Computed values

rubidium tellurite (Rb2TeO3) (space group P321) (+1.5% (0001) biaxial strain, out-of-plane dimension fixed) was studied in DFT (r2SCAN), where its min. optical phonon freq. at Γ (imag. as negative) equals 57.64 cm⁻¹.
Al8Ga4PtPdLa2 (space group I4/mmm) was studied in PET-OMat-S (machine-learned potential), where its formation energy from the elements equals -0.6 eV atom⁻¹.
C13H11ClF3NO2 (space group P-1) was studied in r2SCAN+rVV10, where its energy above the convex hull equals 291 meV per atom, its cohesive energy per atom equals 4.92 eV atom⁻¹ and its ρ_calc equals 1.67 g/cm3.
Sr2ZrO4 (space group Pbam) was studied in DFT (r2SCAN), where its electron Fröhlich coupling constant equals 2.95, its electron polaron stabilization energy equals 187 meV, its electron polaron mass equals 1.5 mₑ, its Fröhlich coupling constant α for holes equals 5.57 and its average longitudinal optical (LO) phonon energy equals 61 meV.
UCa2Cs3Se6 (space group C2/m) was studied in r2SCAN+rVV10, where its total magnetic moment per atom equals 0.0 μB/atom.
Within r2SCAN with spin–orbit coupling, valence-band holes in triclinic Na4P4O12·4H2O (remark: The holes are so heavy that they may hop rather than move in bands, which the calculation assumes) is found to have a maximum power factor per unit relaxation time (PF/τ) at 300 K of 2.2 ×10¹⁰ W/(m K² s), a maximum power factor per unit relaxation time (PF/τ) at 600 K of 2.0 ×10¹⁰ W/(m K² s) and a maximum power factor per unit relaxation time (PF/τ) at 900 K of 1.9 ×10¹⁰ W/(m K² s).
NiIn2Te4 (space group C2) was studied in DFT (r2SCAN), where its electronic DOS in a window of about ±0.4 eV centered on the Fermi energy equals 0.750 states/eV per atom.
SiAs4Se8 (space group F-43m) was studied in hybrid DFT (HSE06), where its high-frequency dielectric constant equals 12.3, its refractive index (RI) equals 3.50, its linear birefringence equals 0.000, its sub-bandgap reflectance equals 0.309 and its optical polarizability equals 61.2 Å³ per formula unit.
The (100) surface of LaPdAuGe2 (space group P4/nmm) (4.4 Å film) was studied in HSE12, where its calculated E_gap equals 0.0 eV.
Mo2WS6 (space group P3m1) was studied in r2SCAN and r2SCAN+rVV10 (remark: signs depend on the cell's orientation), where its ionic contribution to the Pockels coefficient r22 equals 0.01 pm/V, its ionic contribution to the Pockels coefficient r51 equals 0.00 pm/V, its ionic contribution to the Pockels coefficient r13 equals 0.00 pm/V and its ionic contribution to the Pockels coefficient r33 equals 0.01 pm/V.
Al2PdSc3 (space group P4/mmm) was studied in DFT (r2SCAN), where its worst-axis resistivity scaling figure of merit ρ0 × λ equals 26.5 ×10⁻¹⁶ Ω m².
Within HSE06+BSE, M'-lutetium tantalate (space group P2/c) (biaxial ε∥ = -2.4%, (100) plane) (remark: doubtful) is found to have an exciton binding energy (lowest direct state) of 0.941 eV, an EX (lowest bright state) of 5.176 eV and an index of refraction at 589 nm (excitons included) of 2.217.
Interstitial Ca (Ca(i)) in Ca2Se3O8 (space group P-1) (under the most favorable growth conditions for the defect) was studied in r2SCAN with HSE06 band edges (remark: further charges may be stable), where its defect formation energy ΔHD,q (q = +2, EF = EV) equals -1.26 eV, its defect formation energy ΔHD,q (q = +1, EF = EV) equals 0.87 eV and its defect formation energy ΔHD,q (q = 0, EF = EV) equals 3.62 eV.
Ga3AlP2Sb2 (space group C2) (biaxial ε∥ = -1%, (100) plane) was studied in hybrid DFT (HSE06), where its calculated direct band gap equals 1.900 eV.
Within DFT (r2SCAN), W replacing Cu (W(Cu)) in chalcopyrite-type CuPN2 (substituted fraction x = 1/8) is found to have a lattice constant a of 4.478 Å, a c-axis length of 7.756 Å, an average distance from the impurity site to the 4 nearest atoms of 2.114 Å and a volume change per atom of 1.609 %.
Within DFT (r2SCAN), Sn3AlSr4 (space group Pmm2) is found to have a Sr 4d projected DOS at the Fermi level (states/eV per Sr atom) of 0.27, an Al 3p projected DOS at the Fermi level (states/eV per Al atom) of 0.47, a Sn 5s projected DOS at the Fermi level (states/eV per Sn atom) of 0.011 and a Sn 5p projected DOS at the Fermi level (states/eV per Sn atom) of 0.16.